Calculated properties

According to PET-OMat-S (machine-learned potential), KTlGe2H6 in Pm has a unit-cell volume of 181.6 Å³ and a number of atoms in the cell of 10.

According to DFT-r2SCAN, ZnGaIr4Te4 in P-3m1 has a volume of the conventional unit cell of 223.5 Å³ and a number of formula units Z of 1.

At the PET-OMat-S (machine-learned potential) level, BaRh2GaP in Fmm2 shows a volume of the conventional unit cell (20 atoms) of 425.2 Å³ and a volume per atom of 21.26 Å³.

According to DFT-PBEsol, Co3PdAg5Sn3 in P3m1 has a conventional cell volume (12 atoms) of 192.6 Å³ and a volume per atom of 16.05 Å³.

At the DFT-PBEsol level, Fe6GaSi in P4/mmm shows a cell volume V of 87.87 Å³ and a number of atoms in the cell of 8.

At the PET-OMat-S (machine-learned potential) level, Sn2CGe in Pmn21 shows a unit-cell volume of 178.2 Å³, a number of atoms in the cell of 8 and a volume per atom of 22.27 Å³.

At the DFT-r2SCAN level, K3MnS4 in I-43m shows a unit cell volume (16 atoms) of 441.8 Å³.

According to DFT-r2SCAN, Li2CuAl3Ge6N12 in Pc has a unit cell volume of 519.4 Å³, a number of atoms in the cell of 48 and a volume per atom of 10.82 Å³.